Computed values

W2IrPt in Pmm2 by r2SCAN → energy above the hull (EAH) 0.0 meV per atom, cohesive energy (E<sub>coh</sub>) 7.47 eV/atom, DOS at E<sub>F</sub> 0.44 per eV per atom, bare Sommerfeld coefficient 4.20 mJ/(mol K²), theoretical density 20.85 g/cm³, formation enthalpy with spin-orbit coupling -0.272 eV/atom